DFT results

Compound & Symmetry & Functional & Result & lab value \\
\hline
monoclinic Rb2Sc2SnSe5 & P2_1/m & r²SCAN+rVV10 & density 4.18 g cm⁻³; energy above the lowest-energy combination of other phases 36 meV/atom; crystal binding energy relative to isolated atoms 4.26 eV/atom & - \\
trigonal Nb2Si & P-3m1 & PBEsol & density 6.873 g cm⁻³; average nearest-neighbor distance 2.531 Å; a-axis lattice constant 3.340 Å; length of lattice vector c 5.351 Å; average distance from the Si site to its 6 nearest neighbors 2.531 Å & - \\
tetragonal Ra2SrUO6 & I4/m & r²SCAN & density 8.07 g cm⁻³; energy above the lowest-energy combination of other phases -48 meV/atom; crystal binding energy relative to isolated atoms 6.01 eV/atom & - \\
tetragonal NaCa2Ta3O10 & I-4m2 & r²SCAN+rVV10 & density 6.08 g cm⁻³; energy above the lowest-energy combination of other phases 79 meV/atom; crystal binding energy relative to isolated atoms 6.85 eV/atom & - \\
tetragonal Mn4CoNiPt2 & P4/mmm & r²SCAN & density 10.99 g cm⁻³; crystal binding energy relative to isolated atoms 4.68 eV/atom; electronic DOS g(EF) 0.17 per eV per atom & - \\
tetragonal LiInH4 & I4_1/a & r²SCAN+rVV10 & density 3.18 g cm⁻³; energy above the lowest-energy combination of other phases 154 meV/atom; crystal binding energy relative to isolated atoms 2.28 eV/atom & - \\
Ta3Ag & Pm-3m & PBEsol & density 15.58 g cm⁻³; average nearest-neighbor distance 2.905 Å; a-axis lattice constant 4.109 Å; average distance from the Ta site to its 12 nearest neighbors 2.905 Å & - \\
monoclinic LiNpSiO5 & Cc & r²SCAN & density 5.31 g cm⁻³; energy above the lowest-energy combination of other phases 59 meV/atom; crystal binding energy relative to isolated atoms 6.09 eV/atom & - \\
diaspore (AlO(OH)) & Pnma & r²SCAN & density 3.38 g cm⁻³; energy above the lowest-energy combination of other phases -22 meV/atom; crystal binding energy relative to isolated atoms 5.40 eV/atom & density 3.41 g/cm³ (diaspore) \\
trigonal ZrBrCl & P-3m1 & r²SCAN+rVV10 & density 4.94 g cm⁻³; energy above the lowest-energy combination of other phases 11 meV/atom; crystal binding energy relative to isolated atoms 4.69 eV/atom & - \\
IrTeI & P3m1 & r²SCAN+D4 & density 8.76 g cm⁻³; energy above the lowest-energy combination of other phases 57 meV/atom & - \\
TaNb5Si4 & P4/m & r²SCAN & density 7.96 g cm⁻³; energy above the lowest-energy combination of other phases 19 meV/atom; crystal binding energy relative to isolated atoms 6.58 eV/atom; electronic DOS g(EF) 0.62 per eV per atom & - \\
cubic Os2MnSi & Fm-3m & r²SCAN & density 14.90 g cm⁻³; energy above the lowest-energy combination of other phases -91 meV/atom; crystal binding energy relative to isolated atoms 6.35 eV/atom; electronic DOS g(EF) 0.45 per eV per atom & - \\
RaThO3 & P4/mbm & r²SCAN & density 8.83 g cm⁻³; energy above the lowest-energy combination of other phases 15 meV/atom; crystal binding energy relative to isolated atoms 6.74 eV/atom & - \\
W2Re4BeB2 & Pbcn & r²SCAN & density 17.69 g cm⁻³; energy above the lowest-energy combination of other phases 16 meV/atom; crystal binding energy relative to isolated atoms 7.20 eV/atom; electronic DOS g(EF) 0.47 per eV per atom & - \\
NiFe3O6 & R3 & r²SCAN+U & density 5.37 g cm⁻³; energy above the lowest-energy combination of other phases 68 meV/atom; electronic DOS g(EF) 0.27 per eV per atom & - \\
cubic CdNi3S4 & Pm-3n & r²SCAN & density 5.41 g cm⁻³; energy above the lowest-energy combination of other phases 224 meV/atom; crystal binding energy relative to isolated atoms 3.68 eV/atom; electronic DOS g(EF) 0.18 per eV per atom & - \\
hexagonal SrPd2Tl & P6_3/mmc & PBE & density 9.04 g cm⁻³; energy above the lowest-energy combination of other phases 95 meV/atom; crystal binding energy relative to isolated atoms 3.16 eV/atom; electronic DOS g(EF) 0.47 per eV per atom & - \\
monoclinic Rb2GeTe2Se & C2/m & r²SCAN+rVV10 & density 4.15 g cm⁻³; energy above the lowest-energy combination of other phases 15 meV/atom; crystal binding energy relative to isolated atoms 3.08 eV/atom & - \\
trigonal Pb2Al2Te5 & P-3m1 & r²SCAN+rVV10 & density 6.04 g cm⁻³; crystal binding energy relative to isolated atoms 3.34 eV/atom & - \\
Fe2Co3 & R-3m & r²SCAN & density 8.48 g cm⁻³; energy above the lowest-energy combination of other phases 82 meV/atom; crystal binding energy relative to isolated atoms 4.80 eV/atom; electronic DOS g(EF) 0.74 per eV per atom & - \\
hexagonal W3O8Cl2 & P6 & r²SCAN & density 4.08 g cm⁻³; crystal binding energy relative to isolated atoms 5.87 eV/atom & - \\
B2 TiRu & Pm-3m & r²SCAN & density 8.58 g cm⁻³; crystal binding energy relative to isolated atoms 6.33 eV/atom; electronic DOS g(EF) 0.23 per eV per atom & - \\
SrMgAl & Pnma & r²SCAN & density 2.66 g cm⁻³; energy above the lowest-energy combination of other phases 47 meV/atom; crystal binding energy relative to isolated atoms 2.52 eV/atom; electronic DOS g(EF) 0.75 per eV per atom & - \\
tetragonal Ni2AuAl & P4/mmm & r²SCAN & density 11.13 g cm⁻³; energy above the lowest-energy combination of other phases 29 meV/atom; crystal binding energy relative to isolated atoms 4.44 eV/atom; electronic DOS g(EF) 0.27 per eV per atom & - \\
Tl2PdS2 & Pbam & r²SCAN+rVV10 & density 8.24 g cm⁻³; energy above the lowest-energy combination of other phases 13 meV/atom; crystal binding energy relative to isolated atoms 3.49 eV/atom & - \\
cubic Laves phase Rh2La & - & PBEsol & density 10.52 g cm⁻³; average nearest-neighbor distance 2.834 Å; a-axis lattice constant 7.579 Å; average distance from the Rh site to its 6 nearest neighbors 2.680 Å & a = 7.646 Å (C15, X-ray diffraction) \\
orthorhombic ThCu2AsN & Cmcm & r²SCAN & density 9.84 g cm⁻³; energy above the lowest-energy combination of other phases 155 meV/atom; crystal binding energy relative to isolated atoms 5.07 eV/atom; electronic DOS g(EF) 0.14 per eV per atom & - \\
monoclinic ZrNbTe4 & P2/m & r²SCAN+D4 & density 6.60 g cm⁻³; energy above the lowest-energy combination of other phases 45 meV/atom; electronic DOS g(EF) 0.54 per eV per atom & - \\
ZnBeF4 & Cmcm & r²SCAN & density 3.81 g cm⁻³; energy above the lowest-energy combination of other phases 34 meV/atom; crystal binding energy relative to isolated atoms 4.48 eV/atom & - \\
orthorhombic iron(II) fluoride & Pbca & r²SCAN+U & density 4.60 g cm⁻³; energy above the lowest-energy combination of other phases 29 meV/atom & FeF2 (rutile, P42/mnm): density 4.28 g/cm³ \\
rhombohedral Ba3Ge15Si8 & R3c & r²SCAN & density 4.77 g cm⁻³; energy above the lowest-energy combination of other phases 115 meV/atom; crystal binding energy relative to isolated atoms 4.01 eV/atom; electronic DOS g(EF) 0.58 per eV per atom & - \\